DFT results

formula & symmetry & method & net magnetic moment [μB/formula unit] \\
\hline
Ag2PtMoTe6 & P3 & r²SCAN+rVV10 & 0.00 \\
CdGd$_2$Ge$_2$ & P4/mbm & DFT-r2SCAN & 0.00 \\
trisodium orthoborate & Cmcm & DFT-r2SCAN & 0.00 \\
TcCuSr$_2$O$_5$ & Pmmm & DFT-r2SCAN & 0.00 \\